First-principles data

crystal & space group & case & functional & remark & result \\
\hline
VW2S4 & C2/m & - & PET-OMat-S (machine-learned potential) & - & cell volume per atom 16.2 Å³ per atom \\
Al$_{3}$CaSi & I4mm & - & r2SCAN meta-GGA & - & 400–700 nm absorption cross section per volume of a sphere in water in the small-particle limit 10 μm²/μm³; 700–1350 nm absorption cross section per volume of a sphere in water in the small-particle limit 5.1 μm²/μm³ \\
PuK$_{2}$CsBr$_{6}$ & P2$_{1}$/c & - & r²SCAN+U & - & net magnetization 0.14 T \\
AlGaCaSe$_{4}$ & P4/nbm & hole carriers & HSE06 + spin-orbit coupling & - & Seebeck coefficient S at T = 900 K and doping concentration 1e+18 cm⁻³ 719 uV/K; Seebeck coefficient S at T = 900 K and doping concentration 1e+19 cm⁻³ 521 uV/K; Seebeck coefficient S at T = 900 K and doping concentration 1e+20 cm⁻³ 324 uV/K; Seebeck coefficient S at T = 900 K and doping concentration 1e+21 cm⁻³ 140 uV/K \\
SrBi15Ti12O48 & P1 & - & r2SCAN meta-GGA & - & net magnetization 0.01 μB/atom \\
Bi$_{2}$SnGa$_{2}$ & I4/mmm & - & r²SCAN+rVV10 & - & bismuth electric field gradient (V$_{zz}$) 15.7 ×10²¹ V/m²; EFG asymmetry (Bi) 0.00; modulus of the bismuth nuclear quadrupole coupling e²Qq/h 160 MHz; highest Bi NQR frequency 26.7 MHz \\
MoMnBa$_{2}$O$_{6}$ & R$\bar{3}$m & - & r²SCAN+U & - & ΔE$_{f}$ -2.61 eV/atom \\
WMo$_{3}$O$_{12}$ & Cm & biaxially strained by +3% in the (001) plane & GLLB-SC & doubtful & electron band mass 1.43 m_e \\
Ruddlesden-Popper SnBa$_{2}$O$_{4}$ & - & (001) surface plane, O termination above Ba, from the bulk band edges & HSE06 hybrid DFT & - & CBM depth below vacuum 0.35 eV \\
Ra$_{2}$OCl$_{2}$ & Ibam & - & HSE06 hybrid DFT & - & calculated smallest direct gap 4.36 eV; calculated E$_{g}$^SOC 4.15 eV; calculated direct gap E$_{g}$,dir with spin-orbit coupling included 4.27 eV \\
BiLiRb$_{2}$ & Cmcm & +2% (001) biaxial strain, out-of-plane dimension fixed & HSE06 hybrid DFT & - & calculated lowest direct band-gap energy E$_{dir}$ 0.888 eV; E$_{strain}$ 2.858 meV per atom; average in-plane normal stress (+ tensile, − compressive) 0.522 GPa \\
příbramite (CuSbSe$_{2}$) & Pnma & Sb-on-Cu antisite & HSE06 hybrid DFT & further charges may be stable & (+2/+1) level relative to the valence band maximum 1.17 eV; (+2/+1) level's depth below the conduction band minimum 0.04 eV; (+1/0) level relative to the valence band maximum 1.20 eV; (+1/0) level's depth below the conduction band minimum 0.01 eV \\
Sc$_{2}$Ni$_{2}$O$_{7}$ & Fd$\bar{3}$m & C atom occupying an O lattice site, site (0.34, 0.12, 0.12), multiplicity 48, Wyckoff letter f & r²SCAN with HSE06 band edges & further charges may be stable & unpaired-spin count for q = +3 1 \\
Mg2CdZn2Te5 & I-4m2 & Li on Cd's site, in the growth that favours it most & r²SCAN+rVV10 with HSE06 band edges & further charges may be stable & E$_{form}$ at the VBM (q = +1) 1.38 eV; E$_{form}$ at the VBM (q = 0) 0.99 eV; E$_{form}$ at the VBM (q = -1) 1.21 eV \\
Ti$_{2}$LaO$_{5}$ & Pmmn & - & r²SCAN+U & - & ΔE$_{f}$ -3.43 eV/atom \\
ZnIrBa$_{2}$N & P4/mmm & uniaxial [110] strain of +1% & HISS & - & frequency of the lowest Γ-point optical mode (negative values denote imaginary frequencies) 30.80 cm⁻¹ \\
PdPbTeO$_{6}$ & P$\bar{3}$1c & - & r2SCAN meta-GGA & - & ΔE$_{hull}$ 0.0 meV per atom; E$_{coh}$ 3.91 eV/atom; density 6.98 g/cm³; formation energy with SOC -0.949 eV/atom \\
Zn$_{2}$Ni$_{6}$Zr$_{3}$ & Im$\bar{3}$m & - & r2SCAN meta-GGA & - & cell volume per atom 14.1 Å³ per atom \\
Ni$_{2}$TaS$_{3}$ & P2$_{1}$/m & 2D slab, 1-layer & r²SCAN+D3(BJ) & - & cleavage energy E$_{cl}$ 0.48 J m-2 \\
PtMg$_{2}$Ge & P6$_{3}$/mmc & - & r2SCAN meta-GGA & - & elastic shear modulus 55.4 GPa; elastic modulus 140 GPa; Poisson's ratio ν 0.27; density 7.46 g/cm³; bulk modulus −V(∂P/∂V) 96.8 GPa; elastic anisotropy index Aᵁ 0.35 \\
TlLi$_{2}$F$_{5}$ & Cmcm & - & r²SCAN shifted to the HSE06 gap & - & E$_{onset}$ (direct absorption, α = 1/μm) 5.39 eV; calculated absorption onset energy minus bandgap 0.56 eV; E$_{onset}$ (direct absorption, α = 10/μm) 5.78 eV; linear absorption coefficient (direct transitions, 589 nm) 0.00 per μm; η$_{max}$ of an ideal 0.5 μm thick solar cell (direct transitions only) 0.0 % \\
Cu$_{2}$SCl & I$\bar{4}$2d & - & r2SCAN meta-GGA & - & optical transmission window width above the lowest-energy plasmon 0.18 eV; width of the hyperbolic energy window 0.00 eV; metric chroma (C*) 43; lightness L* 43; redness (a*) -30; b* value 31 \\
AlNi$_{14}$V & P4/mmm & - & r²SCAN + spin-orbit coupling & - & V orbital moment for magnetization along the c axis -0.014 Bohr magnetons; V orbital magnetic moment (spin quantization axis along a) -0.007 Bohr magnetons \\
Cs4UO2(CO3)3 & C2/c & - & r2SCAN meta-GGA & - & C 2p electron count per atom (filled states) 1.4; occupied C 2p band centre relative to the VBM -5.27 eV; O 2p electron count per atom (filled states) 4.7; occupied O 2p band centre relative to the VBM -2.47 eV \\